Simulation summary

[EAM (force field)] rhombohedral TiCuAl₂ in R3m: softest optical mode frequency at q = 0 (negative if unstable) = 85.77 cm⁻¹
[DFT (PBEsol)] delta′-niobium nitride in P6₃/mmc, +3% uniaxial deformation along [0001]: softest optical mode frequency at q = 0 (negative if unstable) = 177.0 cm⁻¹